Calculated properties

Within PBEsol, intermetallic MgIr8 in I4/mmm is found to have a unit cell volume (18 atoms) of 255.8 Å³.